First-principles data

Within r2SCAN, Hf3Co2Rh [Cmmm] is found to have a sizes of spin moments (with spin-orbit coupling, Co) of 1.55 μB, a sizes of spin moments (with spin-orbit coupling, Rh) of 0.22 μB and a net spin moment (with spin-orbit coupling) of 2.63 μB per formula unit.